Calculated properties

monoclinic Cs$_{2}$Hg$_{2}$CdGeTe$_{6}$ (space group #15) by r2SCAN+rVV10 => bulk modulus 22 GPa
NaPu2F7 (space group R-3m) by HSE06 hybrid DFT => computed least direct gap 3.83 eV
monoclinic copper cobalt oxide (CuCo$_{3}$O$_{4}$) (space group #5) by r2SCAN+U => net moment 0.00 μB/atom
orthorhombic calcium zirconium oxide (Ca$_{2}$ZrO$_{4}$) (space group #55), (111) surface plane, top layer 2 O, then CaO by r2SCAN meta-GGA => filled surface states above valence top 0.26 eV, empty surface states below conduction bottom 0.47 eV, tensile surface stress averaged over directions 0.2 N/m
monoclinic chromium titanium oxide (CrTiO$_{4}$) (space group #12) by r2SCAN+U => energy above hull 85 meV/atom, density 3.95 g/cm³
orthorhombic vanadium manganese silicide (V$_{5}$Mn$_{6}$Si) (space group #65) by r2SCAN meta-GGA (remark: doubtful) => lattice constant a 4.211 Å, lattice constant b 12.64 Å, lattice constant c 5.965 Å, density 6.406 g/cm³, mean distance to the nearest neighbour 2.566 Å
SrSbF7 (space group P-1) by r2SCAN meta-GGA => field gradient Vzz (Sr) 6.46 ×10²¹ V/m², field gradient's asymmetry (Sr) 0.25, quadrupole coupling size (Sr) 47.6 MHz, highest NQR line (Sr) 7.89 MHz, field gradient Vzz (Sb) -5.76 ×10²¹ V/m², field gradient's asymmetry (Sb) 0.16
monoclinic La$_{4}$NbAs$_{2}$Te (space group #10), with the lattice vectors of La$_{4}$SbAs$_{2}$Te by r2SCAN meta-GGA => density of states within about 0.2 eV of the Fermi level 1.022 states/eV per atom, shear modulus (Hill average) 24.04 GPa, Young's modulus (Hill average) 62.03 GPa, Poisson's ratio (Hill average) 0.290, longitudinal speed of sound in a polycrystal 3.687 km/s, transverse speed of sound in a polycrystal 2.005 km/s
TlNiRu2O8 (space group C2/m) by r2SCAN+U => mean Bader basin volume (Tl) 27.8 Å³, mean Bader basin volume (Ni) 8.4 Å³, mean Bader basin volume (Ru) 12.2 Å³, mean Bader basin volume (O) 15.4 Å³
hexagonal Ti$_{4}$C$_{3}$S (space group #194), N at the C position (site 2 of 2), with 5.56% nitrogen by r2SCAN meta-GGA => lattice constant a 3.137 Å, lattice constant c 21.14 Å, mean distance from the doped site to its 6 nearest neighbours 2.162 Å, change in volume per atom -0.256 %
cubic Hf-Ta-Fe compound HfTaFe$_{4}$ (space group #216), double counting: fixed, bands: r2scan, kelvin: 600 by r2SCAN+DMFT at 600 K with a fixed double counting => magnetic ions' share of the states at the poorer edge of the gap by DMFT, taken as 0 if there is no gap or a wide band sets it 0.00 %
Mn2Rh5ZnB2 (space group P4/mbm) by r2SCAN meta-GGA => net moment 0.00 μB/atom